Computed values

formula & space group & system & theory & remark & result \\
\hline
AgMnPO$_{4}$ (silver manganese phosphate) & P$\bar{1}$ & (001) facet, terminated by O over P, from the bulk band edges & r²SCAN+U & - & surface electron affinity 4.40 eV \\
Cs$_{2}$PbF$_{6}$ & P$\bar{3}$m1 & (11$\bar{2}$0) facet, 9.6 Å thin film & HSE06 hybrid DFT & - & surface electron affinity 3.89 eV \\
Ru₃ErBa₄O₁₂ & Cm, #8 & (311̄)-oriented surface, a half-occupied layer of O termination above Ba₄ErRu₃O₄, from the bulk band edges & r2SCAN meta-GGA & 4f levels left out & surface electron affinity 4.47 eV \\
K$_{3}$ZnH$_{5}$ & I4/mcm & (100) facet, terminated by K over 2 H, from the bulk band edges & r2SCAN meta-GGA & - & surface electron affinity -0.31 eV \\
BaCaCuO$_{3}$ & C2/m & (11$\bar{1}$) facet, terminated by Ca over 2 O, from the bulk band edges & r2SCAN meta-GGA & - & surface electron affinity 2.34 eV \\
CrSCl (chromium thiochloride) & - & sheet & DFT-LDA & doubtful & electron affinity 5.26 eV \\
MnGe(BO$_{3}$)$_{2}$ & R$\bar{3}$ & (0001) facet, terminated by half a plane of Mn over BO$_{3}$, from the bulk band edges & HSE06 hybrid DFT & - & surface electron affinity 0.33 eV \\
CuIrSiS$_{4}$ & Imma & (011) facet, terminated by half a plane of Ir over Cu, from the bulk band edges & r2SCAN meta-GGA & - & surface electron affinity 3.52 eV \\